Simulation summary

Compound & System & Theory & Remark & Most negative stable charge state [e] \\
\hline
cubic Sc$_{2}$O$_{3}$ & substitutional Mg impurity at the Sc site complexed with a substitutional Al impurity at the Sc site & HSE06 & shallow levels aren't counted & -1 \\